Calculated properties

Cd2Zn3S2Se3 [Imm2] / RS-DDH / calculated minimum vertical band gap: 2.098 eV
Co5B16 [Pmma], (001) slab, B-terminated, with 2 Co, a half layer of B and 2 B beneath / r2SCAN / vacuum work function: 5.4 eV